When orthorhombic Hf2NS in Pmm2 is calculated with vdW-DF2, the cell volume (Z = 1) is 63.35 Å³.
When Zn2Ga3AlIn2 in C2/m is calculated with PBEsol, the cell volume (16 atoms) is 297.3 Å³.